Task: estimate the HSE06 hybrid DFT result for Mg3FeO4 (magnesium iron oxide) (space group P21/m, No. 11).
Answer: magnitude of the largest Fe magnetic moment within atomic spheres 3.42 μ_B and magnitude of the largest O magnetic moment within atomic spheres 0.12 μ_B

Task: estimate the WC result for the Mn-Al-Ga compound MnAl2Ga (space group P63/mmc, No. 194) (spins 90° spiral).
Answer: near-Fermi-level density of states (DOS, window half-width ≈ 0.4 eV) 0.728 states/eV per atom and max. atomic spin moment ms 1.278 μ_B

Task: estimate the r2SCAN meta-GGA result for LiCr4N5 (lithium chromium nitride) (space group I4/m, No. 87).
Answer: maximum on-site magnetic moment 2.04 μ_B, volume magnetization μ0M 0.00 T, Fermi-level spin polarization magnitude 0.00 % and energetic preference for ferromagnetism over the lowest-lying alternative ordering -71 meV per magnetic atom

Q: What does r2SCAN meta-GGA give for Mo72Si12Ti16 glass (remark: a learned potential made the glass; this method failed its lab check)?
A: The thermal conductivity at 100 K is 2.40 W/m-K, the thermal conductivity at 150 K is 3.42 W/m-K, the thermal conductivity at 200 K is 4.39 W/m-K, the thermal conductivity at 250 K is 5.34 W/m-K, the thermal conductivity at 400 K is 8.20 W/m-K and the thermal conductivity at 500 K is 10.1 W/m-K.

Q: What does r2SCAN+rVV10 shifted to the HSE06 gap give for 2H-MoSeS?
A: The refractive index extrapolated to infinite wavelength is 3.55, the optical dielectric constant is 12.6, the refractive index at 589 nm is 4.58, the Δn (long-wavelength limit) is 0.770, the refractive-index anisotropy at 589 nm is 1.788 and the direct absorption onset at α = 1 μm⁻¹ is 1.96 eV.

Q: What does r2SCAN meta-GGA give for Ti2NbGe2 (titanium niobium germanide) (space group P4/mbm, No. 127)?
A: The bulk modulus K is 156 GPa.

Q: What does r2SCAN meta-GGA give for Cu3Pt4O12 (space group Im-3)?
A: The calculated electronic band gap is 0.00 eV.

Task: estimate the r2SCANh result for BaZnO2 (space group P3121) (+1% uniaxial strain along [0001]).
Answer: calculated electronic band gap 3.65 eV